PET-OMAD-S (machine-learned potential) gives tetragonal NaAlTe2 [I4/mcm] a cell volume of 448.5 Å³, a number of atoms in the cell of 16 and a volume per atom of 28.03 Å³.
GGA-PBEsol gives rhombohedral InGa3Al4Sb8 [R3m] a cell volume (hexagonal axes) of 1420 Å³ and a number of atoms in the cell of 48.
GGA-PBE gives trigonal Ga6P2NAs3 [P31m] a cell volume of 244.3 Å³ and a number of formula units Z of 1.
r²SCAN+rVV10 predicts that tetragonal BaZnBi2 [I4/mmm] has a cell volume (16 atoms) of 505.4 Å³ and a volume per atom of 31.59 Å³.
HSEsol gives orthorhombic BaCaGa4O8 [Imm2] a cell volume (28 atoms) of 380.8 Å³.
MACE-MPA-0 (machine-learned potential) predicts that HgZn3Te4 [Cm] has a cell volume of 504.3 Å³, a number of formula units Z of 2 and a volume per atom of 31.52 Å³.
r²SCAN predicts that monoclinic Al3O4 [C2/m] has a cell volume (154 atoms) of 1575 Å³ and a volume per atom of 10.23 Å³.
r²SCAN gives rhombohedral CdZn3S3Se [R3m] a cell volume (hexagonal axes) of 521.6 Å³ and a number of formula units Z of 3.